Computed values

## Pb3CdSe2Te2 (R-3m)
DFT-r2SCAN results
cell volume V (hexagonal axes, 24 atoms): 726.0 Å³

## monoclinic Al6Se7 (P2_1/m)
DFT-PBEsol results
volume of the conventional unit cell (Z = 2): 536.1 Å³